{"formula": "SrMgSb2", "sg": "Pnma", "xc": "r2SCAN+rVV10", "mean Bader basin volume (Sr) [Å³]": 20.9, "mean Bader basin volume (Mg) [Å³]": 7.2, "mean Bader basin volume (Sb) [Å³]": 45.6}
{"formula": "ZrTiMoN3", "sg": "I4mm", "xc": "MACE-MPA-0 (machine-learned potential)", "volume [Å³/atom]": 10.9}
{"formula": "Ca2AgF6", "sg": "P-1", "xc": "DFT-r2SCAN", "elastic constant (C45) [GPa]": 5.4, "elastic constant (C46) [GPa]": -1.6, "elastic constant (C56) [GPa]": 0.4}
{"formula": "Rb2MgPu3O12", "sg": "P-1", "xc": "r2SCAN+U", "other spins edge below the valence band top [eV]": 0.41, "other spins edge above the conduction band bottom [eV]": 0.11}
{"formula": "BaPd4Si2", "sg": "P42/mnm", "xc": "DFT-r2SCAN", "width of hyperbolic range [eV]": 0.00, "mean interband ε2 from 800 to 2500 nm": 35}
{"formula": "CuSc5S8", "sg": "F-43m", "xc": "DFT-r2SCAN", "electron Frohlich coupling": 1.02, "electron polaron binding [meV]": 46, "electron polaron mass [m_e]": 0.82, "hole Frohlich coupling": 1.83, "hole polaron binding [meV]": 84, "hole polaron mass [m_e]": 3.8}
{"formula": "Ga7Sn", "sg": "Fm-3m", "xc": "DFT-r2SCAN", "absorption of a small sphere in water (400 to 700 nm) [μm²/μm³]": 2.3, "absorption of a small sphere in water (700 to 1350 nm) [μm²/μm³]": 0.79}
{"formula": "Tl2MgSnO6", "sg": "R3", "xc": "DFT-r2SCAN", "energy above hull [meV/atom]": 15, "cohesive energy [eV/atom]": 4.16, "density [g/cm³]": 8.62, "formation energy with spin-orbit coupling [eV/atom]": -1.517}
{"formula": "FrAgF6", "sg": "R-3m", "xc": "DFT-r2SCAN", "electron density of states mass [m_e]": 8.2, "effective density of conduction states at 300 K [per cm³]": 5.9e+20, "distance to the next conduction band [eV]": 0.00, "hole mass [m_e]": 5.4, "hole density of states mass [m_e]": 15, "effective density of valence states at 300 K [per cm³]": 1.5e+21}
{"formula": "α-CsCl", "xc": "r2SCAN+rVV10 and r2SCAN", "strongest Raman line efficiency [×10⁻⁹ per cm per sr]": 0, "total Raman efficiency [×10⁻⁹ per cm per sr]": 0, "mean electronic permittivity": 2.77, "measured": "electronic permittivity 2.6 (table mostly at 300 K)"}
{"formula": "ordered Mn3Ge0.5Si0.5", "sg": "P4/mmm", "xc": "DFT-r2SCAN", "electrons per atom (filled shells, Si 3p)": 3.3, "band centre from the Fermi level (filled shells, Si 3p) [eV]": -4.13}
{"formula": "SrAu3Sc4O12", "sg": "Im-3", "xc": "DFT-r2SCAN", "mean Bader charge (Sr) [e]": 1.61, "mean Bader charge (Au) [e]": 1.24, "mean Bader charge (Sc) [e]": 2.13, "mean Bader charge (O) [e]": -1.15}
{"formula": "CsIOF4", "sg": "Pnma", "xc": "DFT-r2SCAN", "remark": "without LO-TO splitting", "highest zone-center phonon [cm-1]": 893}
{"formula": "C16H16ClMnN2O3", "sg": "P21", "xc": "r2SCAN+rVV10", "nearest neighbours (Mn–Cl) [Å]": 2.47}
{"formula": "ScMnGa2", "sg": "Cmcm", "xc": "DFT-r2SCAN", "nearest neighbours (Ga–Ga) [Å]": 2.51, "nearest neighbours (Mn–Ga) [Å]": 2.56, "nearest neighbours (Sc–Ga) [Å]": 2.87}
{"formula": "TiCu3Au2", "sg": "Pmm2", "xc": "DFT-r2SCAN", "formation energy [eV/atom]": -0.14}
{"formula": "FeBe3", "sg": "Pm-3m", "xc": "OFR2", "density [g/cm³]": 4.11, "states at Fermi level [per eV per atom]": 0.25}
{"formula": "Tb2S3", "sg": "Pnma", "xc": "r2SCAN shifted to the HSE06 gap", "refractive index at 589 nm (along a)": 2.93, "refractive index at 589 nm (along b)": 2.92, "refractive index at 589 nm (along c)": 3.03}
{"formula": "corundum (Al2O3)", "case": "pair made of a vacant O site and Hf replacing Al", "xc": "DFT-r2SCAN", "binding energy (positive if they attract) (Hf_Al(+1) + v_O(+2) → Hf_Al–v_O(+3)) [eV]": -1.06, "binding energy (positive if they attract) (Hf_Al(+1) + v_O(+1) → Hf_Al–v_O(+2)) [eV]": -0.15, "binding energy (positive if they attract) (Hf_Al(+1) + v_O(0) → Hf_Al–v_O(+1)) [eV]": 0.58, "binding energy (positive if they attract) (Hf_Al(0) + v_O(0) → Hf_Al–v_O(0)) [eV]": 1.90, "binding energy (positive if they attract) (Hf_Al(-1) + v_O(0) → Hf_Al–v_O(-1)) [eV]": 2.88, "binding energy (positive if they attract) (Hf_Al(-1) + v_O(-1) → Hf_Al–v_O(-2)) [eV]": 3.36}
{"formula": "La0.5Y0.5NbO4", "sg": "C2/c", "case": "random solid solution", "xc": "DFT-HSE06", "theoretical band gap [eV]": 5.28}
{"formula": "SrNiAuCd", "sg": "R3m", "case": "+4.5% biaxial strain in the (11-20) plane, other dimensions held", "xc": "DFT-r2SCAN", "density of states within about 0.2 eV of the Fermi level [states/eV per atom]": 0.473, "mean Fermi velocity [10⁵ m/s]": 5.441, "energy relative to the unstrained cell [meV/atom]": 29.11, "mean in-plane stress, positive in tension [GPa]": 4.041}
{"formula": "Li2SrBe4O6", "sg": "P4/ncc", "xc": "DFT-r2SCAN", "energy above hull [meV/atom]": 0.0, "cohesive energy [eV/atom]": 5.62, "density [g/cm³]": 3.41}
{"formula": "Cs3GeF7", "sg": "P4/mbm", "xc": "DFT-r2SCAN", "energy above hull [meV/atom]": 0.0, "cohesive energy [eV/atom]": 4.09, "density [g/cm³]": 4.60}
{"formula": "Re2CoGa", "sg": "F-43m", "case": "on the lattice of Mn2CoGa", "xc": "DFT (LDA)", "density of states within about 0.2 eV of the Fermi level [states/eV per atom]": 0.656, "mean Fermi velocity [10⁵ m/s]": 2.800, "spin polarisation near the Fermi level [%]": -1.64, "largest spin moment on one atom [μB]": 1.117}